DFT results

Mo₂TlO₂Cl₇ [Pmmn], neutral Cl vacancy (site 2 of 3), 24-atom supercell
functional: PBEsol+DMFT
largest paramagnetic-state d-shell local moment at long times: 0.917 μB
largest instantaneous d-shell moment m_inst: 1.725 μB

VSn₂InCl₈ [P1̄]
functional: r²SCAN+U+rVV10
electron band mass: 6.20 mₑ

YSrNO [P4/mmm]
functional: HSE12s
theoretical VBM–CBM gap: 1.64 eV

a-SiYOx (Si:Y = 89:11)
functional: r²SCAN+rVV10
remark: a learned potential made the glass; the cells have voids
density: 2.54 g/cm3